Computed values

Formula	Symmetry	System	Theory	Remark	Result
monoclinic CoBaN3	C2/m, monoclinic	(001) facet, outermost layer N, subsurface N, from the bulk band edges	HSE06	-	VBM depth below vacuum 4.5 eV
hexagonal MoTe2(0001)/InSb(111)A	-	-	r2SCAN+rVV10	-	work of interfacial separation 0.332 J/m²; shortest interatomic distance across the interface 3.54 angstrom
tetragonal WIn2O6	P4_2/mnm, tetragonal	-	r2SCAN	-	mean Bader atomic volume of indium 11.5 Å^3; mean Bader atomic volume of tungsten 8.6 Å^3; mean Bader atomic volume of oxygen 13.2 Å^3
Y2ScInO	P4/mmm	-	mBEEF	-	heat of formation -1.6 eV/atom
Mg3NBi	Pm-3m	-	LDA	-	bulk modulus K 83 GPa
orthorhombic InCd3La6	Pmm2, orthorhombic	-	HISS	-	calculated E_g 0.0 eV
hexagonal InAuSc4C2	P-6m2, hexagonal	-	r2SCAN	-	N(E_F) with SOC 0.36 per eV per atom
InTe(100)/SrAgP(10-14), fit 2	-	-	r2SCAN+rVV10	-	shortest interatomic distance across the interface 2.58 angstrom; interface dipole barrier 1.25 eV
tetragonal AuRu2Sc3	P4/mmm, tetragonal	-	r2SCAN	doubtful	phonon contribution to the basal-plane electrical resistivity at 300 K 10.42 μΩ-cm
rutile GeO2	P42/mnm	N on O's site next to Si on Ge's site	PBE0	N_O–Si_Ge(+5) may not be converged; N_O–Si_Ge(+4) has rearranged away from the named sites	transition level (5+/4+) above E_v 0.75 eV
CuFeIrO6	P-31c	-	r2SCAN+U	-	N(E_F) with SOC 0.45 per eV per atom
orthorhombic Y2SrO4	Cmcm, orthorhombic	O-site F, crystallographic site 4c, frac. coords. [0, 0.45, 0.25]	HSE06	-	donor level (1+/0) above E_v 4.67 eV; donor level (1+/0) below E_c 0.03 eV